- 1T-ZrS₂, S 2p3/2 XPS peak: HSE06 binding energy from the valence band top 160.03 eV
- 1T-PtS₂, chlorine dopant on a sulfur site: r2SCAN+rVV10 with HSE06 band edges transition level above valence band (+1/0) 0.69 eV, transition level below conduction band (+1/0) 0.54 eV